KMo3Se3 (P63/m), electrons by r2SCAN with spin–orbit coupling (remark: The undoped crystal's own electrons and holes change the coefficient by 10 μV/K or more up to 10²⁰ per cm³ at 300 K, up to 10²⁰ at 600 K and up to 10²¹ at 900 K, and the second set's often at heavier doping and lower temperature too. Those values hang on the overlap, and on giving electrons and holes the same relaxation time. r2SCAN can close a real gap. HSE06 gives these bands no gap) => maximum PF/τ at 600 K 0.66 ×10¹⁰ W/(m K² s), maximum PF/τ at 900 K 1.4 ×10¹⁰ W/(m K² s)
MgBiO3 (R3, rhombohedral), holes by HSE06 with spin–orbit coupling => maximum PF/τ at room temperature 13 ×10¹⁰ W/(m K² s), maximum PF/τ at 600 K 22 ×10¹⁰ W/(m K² s), maximum PF/τ at 900 K 25 ×10¹⁰ W/(m K² s)
Ca3GeN3 (R-3), electrons by r2SCAN with spin–orbit coupling (remark: The undoped crystal's own electrons and holes change the coefficient by 10 μV/K or more up to 10¹⁹ per cm³ at 900 K, and the second set's often at heavier doping and lower temperature too. Those values hang on the gap, and on giving electrons and holes the same relaxation time. r2SCAN usually makes a gap too narrow. HSE06 gives these bands a gap of 1.26 eV) => maximum PF/τ at room temperature 4.1 ×10¹⁰ W/(m K² s), maximum PF/τ at 600 K 10 ×10¹⁰ W/(m K² s), maximum PF/τ at 900 K 17 ×10¹⁰ W/(m K² s)
CsCa(N3)3·H2O (P-1), holes by HSE06 with spin–orbit coupling (remark: The holes are so heavy that they may hop rather than move in bands, which the calculation assumes) => maximum PF/τ at room temperature 5.3 ×10¹⁰ W/(m K² s)
InYS3 (P21/m, monoclinic), electrons by r2SCAN with spin–orbit coupling => largest ratio of power factor to scattering time at 900 K with a thermopower of at least 100 μV/K in magnitude 23 ×10¹⁰ W/(m K² s)
TaN (I41md), holes by r2SCAN with spin–orbit coupling (remark: The undoped crystal's own electrons and holes change the coefficient by 10 μV/K or more up to 10¹⁸ per cm³ at 600 K and up to 10¹⁹ at 900 K, and the second set's often at heavier doping and lower temperature too. Those values hang on the gap, and on giving electrons and holes the same relaxation time. r2SCAN usually makes a gap too narrow. HSE06 gives these bands a gap of 0.75 eV) => largest ratio of power factor to scattering time at room temperature with a thermopower of at least 100 μV/K in magnitude 3.4 ×10¹⁰ W/(m K² s), largest ratio of power factor to scattering time at 600 K with a thermopower of at least 100 μV/K in magnitude 12 ×10¹⁰ W/(m K² s)
strontium zirconium oxide (SrZrO3) (Cmcm, orthorhombic), electrons by HSE06 with spin–orbit coupling => maximum PF/τ at room temperature 9.1 ×10¹⁰ W/(m K² s), maximum PF/τ at 600 K 32 ×10¹⁰ W/(m K² s), maximum PF/τ at 900 K 60 ×10¹⁰ W/(m K² s)
SnPdS (Pca21, orthorhombic), electrons by r2SCAN with spin–orbit coupling (remark: The undoped crystal's own electrons and holes change the coefficient by 10 μV/K or more up to 10¹⁸ per cm³ at 300 K, up to 10¹⁹ at 600 K and up to 10²⁰ at 900 K, and the second set's often at heavier doping and lower temperature too. Those values hang on the gap, and on giving electrons and holes the same relaxation time. r2SCAN usually makes a gap too narrow. HSE06 gives these bands a gap of 0.33 eV) => largest ratio of power factor to scattering time at room temperature with a thermopower of at least 100 μV/K in magnitude 10 ×10¹⁰ W/(m K² s)
AlGaMgTe3Se (P1, triclinic), holes by r2SCAN with spin–orbit coupling => maximum PF/τ at room temperature 12 ×10¹⁰ W/(m K² s), maximum PF/τ at 600 K 29 ×10¹⁰ W/(m K² s), maximum PF/τ at 900 K 39 ×10¹⁰ W/(m K² s)
monoclinic Cu2SiS3, electrons by r2SCAN with spin–orbit coupling => largest ratio of power factor to scattering time at room temperature with a thermopower of at least 100 μV/K in magnitude 12 ×10¹⁰ W/(m K² s)
monoclinic WCdSr2O6, electrons by r2SCAN with spin–orbit coupling => maximum PF/τ at room temperature 10 ×10¹⁰ W/(m K² s), maximum PF/τ at 600 K 13 ×10¹⁰ W/(m K² s), maximum PF/τ at 900 K 12 ×10¹⁰ W/(m K² s)
NaClO4·2H2O (P-1), electrons by HSE06 with spin–orbit coupling => maximum PF/τ at room temperature 3.2 ×10¹⁰ W/(m K² s), maximum PF/τ at 600 K 8.8 ×10¹⁰ W/(m K² s), maximum PF/τ at 900 K 16 ×10¹⁰ W/(m K² s)